Computed values

r²SCAN predicts that Os6Eu4O19 in I23 has a formation energy of -1.90 eV/atom. r²SCAN predicts that SnAgLa in Pnma has an interband ε2 (0.5 eV) of 18, an interband ε2 (0.75 eV) of 21, an interband ε2 (1 eV) of 20, an interband ε2 (1.25 eV) of 26, an interband ε2 (1.5 eV) of 26 and an interband ε2 (2 eV) of 19. r²SCAN predicts that FeTi3S6 in P-31c has a rms displacement along one axis at 298 K (Fe) of 0.148 Å, a rms displacement along one axis at 298 K (Ti) of 0.090 Å and a rms displacement along one axis at 298 K (S) of 0.084 Å. r2SCAN with HSE06 band edges gives a Te_Sb center in half-Heusler PdScSb (in the growth that favours it most) (remark: further charges may be stable) a formation energy with Fermi level at valence band top (charge +1) of 0.37 eV and a formation energy with Fermi level at valence band top (charge 0) of 0.81 eV. r2SCAN+U gives ferric phosphate-II an energy above hull of 0.0 meV/atom and a density of 3.85 g/cm³. Experiment gives it a density of 3.86 g/cm³ (ε, average of three determinations, metastable high-pressure phase, crystal structure). HSE06, with r2SCAN's spin-orbit correction gives CdP2 in Pna21 a calculated band gap in the cell of 2.11 eV. In experiments on CdP2 (phase not stated), the band gap is 2.02 eV. r2SCAN+rVV10 gives C10H8AgN3O2 in P2/c (remark: has imaginary modes; without LO-TO splitting) a highest zone-center phonon of 3184 cm-1. PET-MAD-S 1.6 (machine-learned potential) gives PbHgAg2S2Te2 in C2 a shear modulus (Hill average) of 9.89 GPa, a Young's modulus (Hill average) of 27.52 GPa, a Poisson's ratio (Hill average) of 0.391, a longitudinal speed of sound in a polycrystal of 2.893 km/s, a transverse speed of sound in a polycrystal of 1.225 km/s and an elastic Debye temperature of 133.2 K. r2SCAN+U predicts that ZnFeRhO4 in Imma (at 300 K) has a frequency below which heat is carried in 100 nm grains (50%) of 96 cm-1 and a frequency below which heat is carried in 100 nm grains (90%) of 241 cm-1. r2SCAN+rVV10 gives (In2O3)0.587(SiO2)0.286(SnO2)0.127 glass (remark: a learned potential made the glass) an electronic dielectric constant of 3.98 and a static dielectric constant of 16.1. r²SCAN predicts that Mg2ZnTeO6 in R3 (at 300 K) has a lattice thermal conductivity within one 100 nm grain (a) of 4.3 W/(m K), a lattice thermal conductivity within one 100 nm grain (b) of 4.3 W/(m K) and a lattice thermal conductivity within one 100 nm grain (c) of 4.0 W/(m K). r2SCAN+U+rVV10 gives Cu3O4 in P-1 a largest atomic moment of 0.57 μB, a magnetisation of 0.00 T and a lead of parallel spins over the best other order of -15.2 meV per magnetic atom. r2SCAN+rVV10 predicts that Po3Br in P-1 has a plasma frequency of 0.42 eV, a rms Fermi velocity of 2.50 ×10⁵ m/s, a resistivity times mean free path of 762 ×10⁻¹⁶ Ω m², a lowest plasma frequency of 0.26 eV, a highest plasma frequency of 0.51 eV and a resistivity times mean free path along best axis of 547 ×10⁻¹⁶ Ω m². HISS predicts that GaCuRhMg in Pmmm (remark: doubtful: it relaxed to a cell whose proportions differ from the given one's by over 8%) has a calculated band gap of 0.00 eV. r2SCAN with HSE06 band edges gives interstitial Mo in Pr2MoB2O9 in P-1 (in the growth that favours it most) (remark: further charges may be stable) a formation energy with Fermi level in mid gap of 3.05 eV. r²SCAN gives ordered Sn0.25Si0.75 in P3m1 (+1.5% biaxial strain in the (0001) plane, other dimensions held) an energy relative to the unstrained cell of 6.263 meV/atom and a mean in-plane stress, positive in tension of 2.747 GPa. r²SCAN predicts that beta-copper pyroarsenate has a distance to the next valence band of its spin of 0.16 eV. r2SCAN with HSE06 band edges predicts that a V_Nd center in Nd4Na5Si4O16F in I-4 (remark: further charges may be stable) has a zero phonon line (electron capture at charge -2) of 3.71 eV, a relaxation energy (electron capture at charge -2) of 1.38 eV, a mean phonon energy (electron capture at charge -2) of 69 meV, a lower bound on the Huang Rhys factor (electron capture at charge -2) of 20.0, a classical barrier to nonradiative capture (electron capture at charge -2) of 0.99 eV and an emission peak if radiative (electron capture at charge -2) of 2.33 eV. r²SCAN predicts that Na2CrZr2Se6 in C2/m has an energy above hull of 16 meV/atom, a cohesive energy of 4.32 eV/atom and a density of 4.65 g/cm³. r²SCAN predicts that a Va_V× center in VIrO5 in C2/c (V-rich) has a unrelaxed formation energy of 13.21 eV. r²SCAN gives Rh2RuV3 in Cmmm a states at the Fermi level per eV per atom of its element (V 3d) of 1.09, a states at the Fermi level per eV per atom of its element (Ru 4d) of 0.46 and a states at the Fermi level per eV per atom of its element (Rh 4d) of 0.44. r2SCAN+rVV10 predicts that Zr2HfS6 in C2/m (at 300 K) has a lattice thermal conductivity (a) of 3.8 W/(m K), a lattice thermal conductivity (b) of 11 W/(m K) and a lattice thermal conductivity (c) of 6.5 W/(m K). r²SCAN gives Cu4Pd5Mn in P4/mmm a resistivity times mean free path along worst axis of 15.6 ×10⁻¹⁶ Ω m². HSE06 gives SrCu2SiS4 in I-42m (+3.6% biaxial strain in the (001) plane) a calculated band gap of 2.11 eV. Measurements on unstrained SrCu2SiS4 (trigonal) find a band gap of 3.4 eV. HISS predicts that NiAu2Ga2 in P3m1 has a density of states within about 0.4 eV of the Fermi level of 0.298 states/eV per atom. r²SCAN gives Ba3IrO6 in Fm-3m a Curie Weiss temperature of -250 K. PBEsol+DMFT gives the Ni5Pt4 (100) surface in I4/mmm (15.6 Å film) a largest lasting moment of a d shell in the paramagnet of 0.748 μB and a largest instantaneous moment of a d shell of 1.069 μB. r²SCAN predicts that AlZn6Ag3 in P21/m has a plasma frequency of 6.59 eV, a rms Fermi velocity of 10.4 ×10⁵ m/s, a resistivity times mean free path of 12.4 ×10⁻¹⁶ Ω m², a lowest plasma frequency of 6.46 eV, a highest plasma frequency of 6.75 eV and a resistivity times mean free path along best axis of 12.2 ×10⁻¹⁶ Ω m². r2SCAN+D3(BJ) gives LaF2I in R-3m (-1.5% biaxial strain in the (0001) plane) a volume of 21.6 Å³/atom. r²SCAN predicts that BaSrAg2S2Se in Cm has a calculated smallest direct gap of 1.425 eV. r²SCAN predicts that TiSrGe3 in P63/mmc has an interband ε2 (0.5 eV) of 36, an interband ε2 (0.75 eV) of 34, an interband ε2 (1 eV) of 29, an interband ε2 (1.25 eV) of 29, an interband ε2 (1.5 eV) of 22 and an interband ε2 (2 eV) of 16. r2SCAN+rVV10 predicts that MgPdBi2 in P3m1 has a density of 9.06 g/cm³, an energy above competing phases of 53 meV/atom, a cohesive energy of 3.15 eV/atom and a states at Fermi level of 0.54 per eV per atom.